Calculated properties

LiMnMoO4F (Cc) was studied in DFT-HSE06, where its calculated least direct gap equals 3.34 eV and its calculated band gap with spin-orbit coupling equals 3.31 eV.